Simulation summary

formula & symmetry & method & result \\
\hline
tetragonal CsRbHgO$_{2}$ & I4mm, #107 & SevenNet-l3i5+D3(BJ) (machine-learned potential) & unit cell volume (10 atoms) 267.3 Å³ \\
tetragonal ordered Ga$_{0.5}$Sc$_{0.5}$N & P$\bar{4}$m2, #115 & PBE & unit cell volume (4 atoms) 53.57 Å³ \\
AlVO4 & F-43m & LDA & unit cell volume (Z = 4) 494.6 Å³ \\
BeCu3S4 & P-43m & r2SCAN & unit cell volume 131.9 Å³; number of formula units Z 1 \\